First-principles data

When the 2H-NbS2(0001) surface (S termination above Nb, from the bulk band edges) is calculated with DFT-HSE06, the surface electron affinity is 5.97 eV.